Calculations on monoclinic FePS3 in C2/m, monoclinic with r²SCAN+rVV10 yield a unit cell volume of 386.2 Å³ and a number of formula units Z of 4.
Calculations on ilmenite-type KSbO3 with DFT (r2SCAN) yield a unit cell volume (hexagonal axes) of 462.6 Å³ and a number of formula units Z of 6.
With DFT-PBEsol, we obtain for monoclinic Nb3InO9 in P2_1, monoclinic a unit cell volume (Z = 2) of 312.8 Å³.
With rVV10, we obtain for HfPtSSe3 in P3m1 a unit cell volume (6 atoms) of 141.4 Å³.
With hybrid DFT (HSE06), we obtain for rhombohedral CdZn5O6 in R32, rhombohedral a unit cell volume (hexagonal axes) of 438.4 Å³ and a number of atoms in the cell of 36.
With DFT (r2SCAN), we obtain for RuPd15Be16 in Fm-3m a unit cell volume (Z = 4) of 1416 Å³.
With PBE+D3, we obtain for fluorite CaF2 a unit cell volume of 167.1 Å³ and a number of atoms in the cell of 12.
With SevenNet-l3i5 (machine-learned potential), we obtain for orthorhombic Sn2NTe in Pmm2, orthorhombic a unit cell volume of 90.87 Å³, a number of atoms in the cell of 4 and a volume per atom of 22.72 Å³.